{"formula": "B2 MoTa", "xc": "PET-OMAD-S (machine-learned potential)", "cell volume V [Å³]": 32.61, "number of atoms in the cell": 2, "volume per atom [Å³]": 16.31}
{"formula": "Sr2Bi2O7", "sg": "Imma", "xc": "r2SCAN+rVV10", "volume of the conventional unit cell [Å³]": 659.6, "number of atoms in the cell": 44}